First-principles data

melt-quenched amorphous zinc aluminum oxide (Al/(Zn+Al) = 0.27) by r2SCAN+rVV10 (remark: a learned potential made the glass) -> ρ 4.701 g/cc, E 91.593 GPa, avg. CN of cations 4.094, average bond length d<sub>avg</sub> 1.922 Å, E<sub>form</sub> -2.051 eV per atom
Mg2C [Fm-3m], -2.25% biaxial strain in the (001) plane by HSE06 -> mass density 2.658 g/cc, average nearest-neighbour interatomic distance 2.309 Å, minimum first-shell coordination distance d<sub>min</sub> of C 2.309 Å, maximum distance from C to its first-shell neighbors 2.309 Å, ε<sub>⊥</sub> (normal to the (001) plane) 0.035 %; vs measured: unstrained Mg2C (cubic, Fm-3m): density 2.503 g/cm³
monoclinic Zn<sub>4</sub>Au<sub>3</sub>Pt<sub>5</sub> [#10] by LDA -> mass density 17.40 g/cc, density of states at the Fermi level 0.27 per eV per atom
monoclinic Ni<sub>5</sub>CuS<sub>4</sub> [#5] by PBEsol -> mass density 6.14 g/cc, ΔE vs. competing phases 21 meV atom⁻¹, density of states at the Fermi level 0.43 per eV per atom
In5Se [C2/m] by r2SCAN+rVV10 -> mass density 6.73 g/cc, cohesive energy 2.82 eV per atom, density of states at the Fermi level 0.37 per eV per atom
cubic Sn<sub>7</sub>Mn<sub>8</sub>La<sub>21</sub>C<sub>12</sub> [#225] by r²SCAN -> mass density 6.24 g/cc, ΔE vs. competing phases -29 meV atom⁻¹, cohesive energy 5.17 eV per atom, density of states at the Fermi level 0.70 per eV per atom
orthorhombic Bi<sub>6</sub>Nd<sub>14</sub>O<sub>15</sub> [#71] by r2SCAN+rVV10 -> mass density 7.74 g/cc, ΔE vs. competing phases 52 meV atom⁻¹, density of states at the Fermi level 0.13 per eV per atom
Al2SnTe [I-42d] by r2SCAN+rVV10 -> mass density 4.15 g/cc, ΔE vs. competing phases 82 meV atom⁻¹, cohesive energy 3.50 eV per atom
rhombohedral TaYSi<sub>2</sub> [#166] by r²SCAN -> mass density 6.72 g/cc, cohesive energy 5.78 eV per atom, density of states at the Fermi level 0.329 per eV per atom
orthorhombic RhFe<sub>5</sub>Ti<sub>6</sub> [#65] by r²SCAN -> mass density 6.92 g/cc, ΔE vs. competing phases 10 meV atom⁻¹, cohesive energy 5.07 eV per atom, density of states at the Fermi level 0.44 per eV per atom
monoclinic Ir<sub>2</sub>Mn [#12] by r²SCAN (remark: not the ground state; doubtful) -> mass density 18.71 g/cc, average nearest-neighbour interatomic distance 2.550 Å, unit-cell edge length a 9.633 Å, lattice parameter b 2.674 Å, cell length c 6.238 Å, conventional-cell β 103.8 deg
Fr2LaInI6 [Fm-3m] by r²SCAN -> mass density 4.475 g/cc, average nearest-neighbour interatomic distance 3.454 Å, unit-cell edge length a 12.94 Å, average nearest-neighbor distance at the 6-coordinate La site 3.151 Å